{"compound": "tetragonal La5MgIn4", "space_group": "P4/mmm", "method": "r²SCAN", "⟨q_Bader⟩(La) [e]": 1.12, "⟨q_Bader⟩(Mg) [e]": -0.54, "⟨q_Bader⟩(In) [e]": -1.26}
{"compound": "monoclinic Ti2Ir3Zn2", "space_group": "C2/m", "method": "r²SCAN", "⟨q_Bader⟩(Ti) [e]": 1.58, "⟨q_Bader⟩(Ir) [e]": -1.23, "⟨q_Bader⟩(Zn) [e]": 0.26}
{"compound": "orthorhombic NaLiGeBr4", "space_group": "Imma", "method": "r²SCAN+rVV10", "⟨q_Bader⟩(Na) [e]": 0.87, "⟨q_Bader⟩(Li) [e]": 0.90, "⟨q_Bader⟩(Ge) [e]": 1.02, "⟨q_Bader⟩(Br) [e]": -0.70}
{"compound": "MgCo2Mn4O12", "space_group": "C2", "method": "r²SCAN+U+rVV10", "⟨q_Bader⟩(Mg) [e]": 1.78, "⟨q_Bader⟩(Co) [e]": 1.48, "⟨q_Bader⟩(Mn) [e]": 1.98, "⟨q_Bader⟩(O) [e]": -1.06}